PbCoF₆ [R3̄] | r2SCAN meta-GGA | conventional cell volume (hexagonal axes, 24 atoms): 333.4 Å³ | volume per atom: 13.89 Å³
AuZr₄ [I4/mmm] | MACE-MPA-0 (machine-learned potential) | conventional cell volume: 220.1 Å³ | number of formula units Z: 2
RbO₃Cl [R3m] | r2SCAN meta-GGA | conventional cell volume (hexagonal axes, 15 atoms): 256.8 Å³
cubic perovskite ZrCaO₃ | HSEsol | conventional cell volume (5 atoms): 67.80 Å³ | volume per atom: 13.56 Å³
CaLa2AlO [P4/mmm] | DFT-LDA | conventional cell volume: 115.0 Å³ | number of formula units Z: 1 | volume per atom: 23.00 Å³
Hf3Nb3Ir2 [Pmm2] | PET-OMat-S (machine-learned potential) | conventional cell volume: 146.8 Å³ | number of formula units Z: 1 | volume per atom: 18.35 Å³
InFe₂Y₂ [Cmmm] | optPBE-vdW | conventional cell volume (10 atoms): 209.9 Å³
Al2VSe4 [P-3m1] | r2SCAN+rVV10 | conventional cell volume: 163.4 Å³ | number of formula units Z: 1
AuScBa₂O₆ [Fm3̄m] | PET-MAD-S 1.6+D3(BJ) (machine-learned potential) | conventional cell volume (Z = 4): 548.1 Å³
Lu [P63/mmc] | DFT (PBEsol) | conventional cell volume (2 atoms): 55.01 Å³
SnPbIn₂Rb₂ [P4mm] | DFT (PBEsol) | conventional cell volume: 213.5 Å³ | number of formula units Z: 1
CaPtFeSi2 [I-4m2] | r2SCAN meta-GGA | conventional cell volume (10 atoms): 160.6 Å³
Be₂RuSi [I4/mmm] | r2SCAN meta-GGA | conventional cell volume: 169.0 Å³ | number of atoms in the cell: 16
PdPtCu6 [Fm-3m] | RPBE | conventional cell volume: 426.5 Å³ | number of formula units Z: 4
PbSi3C2Ge2 [Cm] | DFT (PBEsol) | conventional cell volume: 287.4 Å³ | number of formula units Z: 2
Co₃FeSi₈ [Pm3̄m] | r2SCAN meta-GGA | conventional cell volume: 150.8 Å³ | number of atoms in the cell: 12
PdCr2O6 [Pnnm] | r2SCAN+U | conventional cell volume (Z = 2): 185.2 Å³
ZnRuSr [P6̄m2] | DFT (PBEsol) | conventional cell volume: 65.57 Å³ | number of formula units Z: 1 | volume per atom: 21.86 Å³
Mn2Pt3Au3 [Pmmm] | MACE-MPA-0 (machine-learned potential) | conventional cell volume: 129.9 Å³ | number of atoms in the cell: 8
Ba₄Ge₂SeS₇ [P1] | MACE-MPA-0+D3(BJ) (machine-learned potential) | conventional cell volume: 386.9 Å³ | number of formula units Z: 1
Sn₂Au₂Ba [I4/mmm] | HSE12s | conventional cell volume: 266.2 Å³ | number of formula units Z: 2 | volume per atom: 26.62 Å³
SrMg2Sb2 [I4/mmm] | PET-MAD-S 1.6 (machine-learned potential) | conventional cell volume (10 atoms): 292.1 Å³
YLuO₄ [Cm] | HSE06 hybrid DFT | conventional cell volume: 150.1 Å³ | number of formula units Z: 2
RuScSi [P6̄2m] | r2SCAN meta-GGA | conventional cell volume (9 atoms): 138.2 Å³